Simulation summary

tetragonal NiRuIr6 (P4/mmm) was studied in r2SCAN, where its cohesion energy equals 6.71 eV/atom and its ρ_calc equals 19.82 g cm⁻³.